DFT results

DFT (PBEsol) run on Ni₃Be₄Si₂ (R3m) finished: unit cell volume (hexagonal axes) = 267.6 Å³, number of formula units Z = 3
DFT (PBEsol) run on Mn₂CoPt₉ (P3̄m1) (remark: not the ground state) finished: volume of the unit cell (12 atoms) = 172.7 Å³, volume per atom = 14.39 Å³
r2SCAN meta-GGA run on Pb₃Sn₂O₇ (Cmcm) finished: cell volume (Z = 4) = 700.7 Å³, volume per atom = 14.60 Å³
r2SCAN meta-GGA run on SrPtH₄ (P4/mmm) finished: unit cell volume (6 atoms) = 77.64 Å³
r2SCAN meta-GGA run on Rh₄Si₃As (Cmc2₁) finished: cell volume (32 atoms) = 455.7 Å³
SevenNet-0 (machine-learned potential) run on NaEuAg2Cu2Ge4 (C222) finished: volume of the unit cell = 392.4 Å³, number of formula units Z = 2
rigid-ion Morse (force field) run on CaBaTi₂O₆ (P4/mmm) finished: conventional cell volume = 121.1 Å³, number of atoms in the cell = 10
DFT (PBEsol) run on FeCoPd (I4mm) finished: cell volume (Z = 2) = 74.01 Å³
DFT (PBEsol) run on NbOsBi (F-43m) finished: cell volume = 247.7 Å³, number of atoms in the cell = 12, volume per atom = 20.64 Å³
PBEsol+D3 run on ZnBi₂ (P3̄m1) finished: unit cell volume = 77.85 Å³, number of atoms in the cell = 3, volume per atom = 25.95 Å³
r²SCAN+rVV10 run on NiTe₂ (P6₃mc) finished: unit cell volume (6 atoms) = 140.0 Å³
BLYP run on Cu₃CdTi₄O₁₂ (Im3̄) finished: unit cell volume = 426.4 Å³, number of atoms in the cell = 40
DFT (PBEsol) run on TiCoAgAl (P4mm) finished: cell volume V (Z = 1) = 56.10 Å³
rev-vdW-DF2 run on VSe₂N₃Cl₂ (P1̄) finished: unit cell volume (Z = 2) = 309.3 Å³
PET-OMat-S+D3(BJ) (machine-learned potential) run on CsKCd₂As₂ (P3̄m1) finished: volume of the conventional unit cell (6 atoms) = 191.9 Å³
r2SCAN meta-GGA run on Sc6ZnAs2 (P-62m) finished: volume of the unit cell = 185.2 Å³, number of atoms in the cell = 9